Bi₂GeSe₄ (R-3m, No. 166), V_{Bi}; r2SCAN+rVV10 with HSE06 band edges (remark: further charges may be stable); (+3/-3) defect level above the top of the valence band: 0.06 eV; (+3/-3) defect level below the bottom of the conduction band: 0.80 eV
La2MgTeSe3 (Pnma), Ca on La's site; r2SCAN, against HSE06's band edges; donor ionisation energy (E_C − E_D): 2.32 eV; energy of the defect's acceptor level (E_VBM = 0): 0.43 eV; trap depth of the deepest defect level, relative to the nearest band edge: 0.43 eV; defect-related photoluminescence (PL) peak energy: 1.85 eV; classical barrier for nonradiative carrier capture: 1.87 eV
Cs₂Sc₂HfTe₆ (C2/m, No. 12); r2SCAN+rVV10; ΔE_f: -1.36 eV/atom
La₂Pt₂Zn (Immm, No. 71); SevenNet-0 (machine-learned potential) (remark: doubtful: it relaxed to a cell whose proportions differ from the given one's by over 8%); lowest optical phonon frequency at Γ (imaginary shown as negative): 47.31 cm-1
Ca5VN5 (Pbcm); r2SCAN meta-GGA; averaged Ca self-IFC: 129 N/m; averaged V self-IFC: 584 N/m; averaged N self-IFC: 183 N/m
Nb₄P₃N (P6₃/mmc, No. 194); r2SCAN+rVV10; ΔE_f: -1.11 eV/atom
HgIn₂GeAs₄ (I-42m, No. 121); r2SCAN+rVV10; calculated E_gap: 0.00 eV
MnPdRh₂S₈ (P2/m, No. 10); r2SCAN meta-GGA; site-projected magnetic moment of Mn: 4.11 Bohr magnetons; site-projected magnetic moment of Pd: -0.04 Bohr magnetons; site-projected magnetic moment of Rh: -0.40 Bohr magnetons
BaNi(SeO₃)₂ (C2/c, No. 15); r2SCAN+U shifted to the HSE06 gap; refractive index at 26° from [001] at a wavelength of 589 nm: 1.85; refractive index n along [010] at λ = 589 nm: 1.91; refractive index at 589 nm in a direction 18° from the a axis: 1.93
CsBi₄Te₆ (C2/m, No. 12); DFT (PBEsol); ΔE_f: -0.35 eV/atom
ScInS₃ (Cmc2₁, No. 36); Boltzmann equation in r2SCAN+rVV10; mean relative phonon linewidth at 300 K (r2SCAN): 1.8 %
Ir₄CuNi₃ (Amm2, No. 38); DFT (PBEsol); electronic density of states near the Fermi level (within about 0.4 eV): 1.290 states/eV per atom; relative energy E_rel (reference: Fmm2 ordering): -0.956 meV/atom
Y3Ga5TiO14 (P321); r2SCAN meta-GGA (remark: has imaginary modes; without LO-TO splitting); highest-frequency Γ mode without LO–TO splitting: 763 cm-1
AgAl₅ (P-3m1, No. 164); r2SCAN meta-GGA; D(E_F): 0.36 per eV per atom
V₄O₅(PO₄)₂ (P1, No. 1); r2SCAN+U; elastic tensor component C24: -2.6 GPa; elastic tensor component C25: 5.1 GPa; elastic tensor component C26: -28.3 GPa; elastic tensor component C34: -13.3 GPa; elastic tensor component C35: 15.1 GPa; elastic tensor component C36: 13.3 GPa
LiCu₂PSe₄ (I-42m, No. 121); r2SCAN meta-GGA; ΔE_f: -0.44 eV/atom
ThPt₂ (I4/mmm, No. 139); r2SCAN meta-GGA; mean Th Bader volume: 20.2 Å^3; mean Pt Bader volume: 21.5 Å^3
Na₄BiInO₆ (C2, No. 5); r2SCAN shifted to the HSE06 gap; refractive index approximately perpendicular to (001) at a wavelength of 589 nm: 1.91; refractive index n along [010] at λ = 589 nm: 1.97; refractive index at 589 nm in a direction 4° from the a axis: 1.97
YFeO₄ (I4₁/amd, No. 141); r2SCAN+U; V/N: 13.2 Å³ per atom
Li3ScAs2 (P-3m1); r2SCAN+SOC; calculated E_gap: 0.00 eV
Ca₃Ag₂In₇ (R-3m, No. 166); r2SCAN meta-GGA; per-atom electron population of the occupied Ag(4d) states: 9.8; occupied Ag 4d band center relative to the Fermi level: -5.30 eV; per-atom electron population of the occupied In(5s) states: 1.2; occupied In 5s band center relative to the Fermi level: -5.67 eV; per-atom electron population of the occupied In(5p) states: 2.5; occupied In 5p band center relative to the Fermi level: -2.94 eV
Li₄Ca₃Mn₂N₆ (C2/m, No. 12); r2SCAN shifted to the HSE06 gap; calculated absorption threshold measured from the band-gap energy: 0.10 eV; direct absorption edge (α = 10 μm⁻¹): 1.33 eV; α_dir(589 nm): 18 per μm; photovoltaic efficiency limit of a 0.5 μm film from direct optical transitions: 29.9 %
Y5Si2Te2 (Cmce); r2SCAN+rVV10; per-atom electron population of the occupied Y(4d) states: 2.2; occupied Y 4d band center relative to the Fermi level: -2.41 eV; per-atom electron population of the occupied Si(3p) states: 3.1; occupied Si 3p band center relative to the Fermi level: -2.46 eV; per-atom electron population of the occupied Te(5s) states: 1.6; occupied Te 5s band center relative to the Fermi level: -12.63 eV
ordered Hg₀.₅Zn₀.₅Se (Pnma, No. 62); r2SCAN+rVV10 shifted to the HSE06 gap; refractive index extrapolated to infinite wavelength: 2.59; electronic dielectric constant: 6.73; refractive index at 589 nm: 2.89; Δn (long-wavelength limit): 0.335; refractive-index anisotropy at 589 nm: 0.520; direct absorption edge (α = 1 μm⁻¹): 1.25 eV